First-principles data

r2SCAN+rVV10 run on K4PaNp3S8 (space group #166) finished: Drude plasma frequency = 0.86 eV, root mean square (RMS) electron velocity on the Fermi surface = 1.73 ×10⁵ m/s, ρλ = 123 ×10⁻¹⁶ Ω m², smallest principal plasma frequency = 0.84 eV, largest principal plasma frequency = 0.90 eV, resistivity × MFP along the best axis = 116 ×10⁻¹⁶ Ω m²
DFT-LDA run on MnPtS4 (space group #2) (remark: doubtful: it includes the strain energy of another functional's geometry) finished: ΔH_f = -0.52 eV per atom
r2SCAN + SOC run on Ti4Fe3Ni (space group #47) finished: spin-only magnetisation = 0.16 T
r2SCAN+rVV10 with HSE06 band edges run on Pm-3n V3Sn(100) on P41212 SiO2(001) (remark: this method failed a lab check: a barrier's change between two metals on one substrate) finished: electron barrier height = 2.74 eV, hole barrier height = 4.82 eV